Simulation summary

cubic GaPaF6 (Fm-3m) was studied in r2SCAN meta-GGA, where its energy above hull (E_hull) equals 181 meV per atom, its crystal binding energy relative to isolated atoms equals 5.19 eV atom⁻¹, its theoretical density equals 3.34 g/cc and its SOC-corrected formation energy equals -3.398 eV atom⁻¹. Within HSE06 hybrid DFT, monoclinic Li2Cr3WO8 (Cc) is found to have a calculated bandgap energy of 1.4 eV. Within r2SCAN meta-GGA, triclinic Sb2(HPO3)3 (P-1) is found to have an energy spacing of the two uppermost valence bands of 0.21 eV. trigonal HfV8MoW2 (P3m1) was studied in PET-OMat-S (machine-learned potential), where its shear modulus (VRH average) equals 65.35 GPa, its VRH Young's modulus equals 176.2 GPa, its elastic constant C11 equals 289.6 GPa, its elastic constant C12 equals 143.3 GPa, its elastic constant C13 equals 152.2 GPa and its elastic constant C33 equals 269.8 GPa. Within r2SCAN meta-GGA, Hf2AlN MAX phase (P63/mmc) is found to have a shear modulus G of 121 GPa and a Young's modulus of elasticity of 291 GPa. monoclinic Rb2Ca2Si3O9 (Pc) was studied in r2SCAN meta-GGA (remark: signs depend on the cell's orientation), where its r23 (ionic) equals 0.96 pm/V, its r33 (ionic) equals -0.59 pm/V, its r42 (ionic) equals 0.30 pm/V, its r21 (ionic) equals 0.63 pm/V, its r51 (ionic) equals -0.18 pm/V and its r53 (ionic) equals 0.33 pm/V. Within r2SCAN meta-GGA, the (001) surface plane of pavonite (AgBi3S5) (top layer half a layer of Ag, then S) is found to have an Ag surface-atom displacement along the outward normal, referenced to the slab center of -0.92 Å. cubic ScNiPdIn (F-43m) was studied in r2SCAN meta-GGA, where its avg. Bader charge (Sc) equals 1.59 e, its avg. Bader charge (Ni) equals -0.68 e, its avg. Bader charge (Pd) equals -1.09 e and its avg. Bader charge (In) equals 0.17 e. Within r2SCAN with HSE06 band edges, the Zn_i defect in cubic diamond (C) is found to have a ZPL position for hole capture by a center of charge 0 of 3.04 eV and a mean phonon energy E_ph for capture of a hole by the 0 charge state of 85 meV. Within r2SCAN+rVV10, trigonal CsKRhCl6 (P312) is found to have an electron effective mass in the ab plane of 19 m_0. RuAl (110) on B-terminated TiB2 (0001) was studied in r2SCAN+rVV10, where its work of separation (WoS) equals 4.93 J/m2, its work of adhesion (capped at twice the metal surface energy) equals 4.93 J/m2, its contact angle θ equals 34 deg and its interfacial separation equals 1.89 Å. Within r2SCAN meta-GGA, the (100) surface of Fe5Rh (C2/m) (17.2 Å film) is found to have a calculated bandgap energy of 0.0 eV. KSi2P3 (C2/c) was studied in r2SCAN meta-GGA, where its formation energy per atom equals -0.4 eV atom⁻¹. Pd2SBr2 (I41/amd) was studied in r2SCAN+rVV10 shifted to the HSE06 gap, where its calculated optical absorption onset relative to E_g equals 0.39 eV, its absorption threshold for vertical transitions at α = 10 μm⁻¹ equals 2.45 eV, its direct optical absorption coefficient α at λ = 589 nm equals 0.00 per μm and its ideal solar cell efficiency for a 0.5 μm thick absorber with direct absorption only equals 12.6 %. tetragonal Rb2CdSnO4 (I-4) was studied in r2SCAN meta-GGA, where its avg. Bader charge (Rb) equals 0.85 e, its avg. Bader charge (Cd) equals 1.23 e, its avg. Bader charge (Sn) equals 2.31 e and its avg. Bader charge (O) equals -1.31 e. Within DD-RSH-CAM, the Va_O defect in monoclinic SrGa2Si2O8 (C2/c) (remark: further charges may be stable) is found to have a transition level ε(0/+2) measured from the VBM of 4.38 eV and a transition level ε(0/+2) measured down from the CBM of 4.13 eV. Within r2SCAN meta-GGA, elpasolite Cs2NaYF6 (Fm-3m) is found to have an energy above hull (E_hull) of 0.0 meV per atom, a crystal binding energy relative to isolated atoms of 4.79 eV atom⁻¹ and a theoretical density of 4.44 g/cc. monoclinic YIn2AlN4 (Pm) was studied in AM05 (remark: doubtful: it includes the strain energy of another functional's geometry), where its formation energy per atom equals -0.8 eV atom⁻¹. tetragonal Zr2TiNi (P4/mmm) was studied in SOGGA, where its mean atomic volume equals 17 Å^3/atom. monoclinic C4H8ClCuOS (P21/c) was studied in r2SCAN+rVV10, where its shear modulus G equals 9.9 GPa, its Young's modulus of elasticity equals 24.9 GPa, its Poisson's ratio (μ) equals 0.26, its theoretical density equals 2.13 g/cc, its bulk modulus −V(∂P/∂V) equals 16.6 GPa and its universal anisotropy index A^U equals 1.5. The Na_Zn-Va_Zn associate in sphalerite (ZnS) was studied in HSE06 hybrid DFT (remark: the host may rearrange around Na_Zn–v_Zn(0); Na_Zn–v_Zn can rearrange into a lower defect; shallow levels aren't counted), where its most positive stable net charge equals 0 e. orthorhombic In4Te3Se (Pmn21) was studied in r2SCAN+rVV10, where its avg. Bader charge (In) equals 0.71 e, its avg. Bader charge (Te) equals -0.66 e and its avg. Bader charge (Se) equals -0.89 e. Within r2SCAN meta-GGA, orthorhombic Nb14WMo (Cmmm) is found to have a real part of the dielectric function at 633 nm of -2.8 and an imaginary part of the dielectric function at 633 nm of 22. trigonal Na2RhO2F (P-3m1) was studied in DFT (PBEsol) (remark: doubtful), where its direction-averaged hole mass m_h (harmonic mean) equals 8.764 m_0. Measurements on LiTaO3 (R3c) find a band gap of 4.7 eV. ferroelectric LiTaO3 was studied in HSE06 hybrid DFT, where its calculated bandgap energy equals 5.4 eV. monoclinic Na2Li2PaS4 (C2/m) was studied in r2SCAN meta-GGA, where its formation energy per atom equals -1.6 eV atom⁻¹. a monoclinic AlGa3N4 (010) [wurtzite (11-20)]/4H SiC (11-20) junction was studied in r2SCAN+rVV10, where its work of interfacial separation equals 4.74 J/m2, its minimum distance across the interface d_min equals 1.79 Å and its interfacial dipole energy equals -1.29 eV. Within r2SCAN+rVV10, triclinic C4H9N4Sb (P-1) is found to have an avg. Bader charge (Sb) of 1.66 e, an avg. Bader charge (C) of 0.09 e, an avg. Bader charge (N) of -0.53 e and an avg. Bader charge (H) of 0.01 e. Within r2SCAN+rVV10, monoclinic C4H4Li2O6 (C2) is found to have a formation energy per atom of -1.2 eV atom⁻¹. Within r2SCAN with spin–orbit coupling, monoclinic Tl5IF4 (C2/m) is found to have a spin splitting of the valence band of 0.00 meV, an α (VB spin splitting) of 0.00 eV Å, an energy separation of the spin-split conduction bands of 0.00 meV and a spin-splitting coefficient α for conduction electrons of 0.00 eV Å. Within r2SCAN meta-GGA, rhombohedral CdZn4Se4Te (R3m) is found to have a lattice parameter a of 4.113 Å, a c-axis length of 51.13 Å, a theoretical density of 5.435 g/cc and an average nearest-neighbour interatomic distance of 2.496 Å. rhombohedral NiCuAl2 (R3m) was studied in r2SCAN meta-GGA, where its mean density of states in a window of roughly ±0.2 eV centred on E_F equals 0.415 states/eV per atom and its Fermi-surface average of v_F equals 5.294 10⁵ m/s.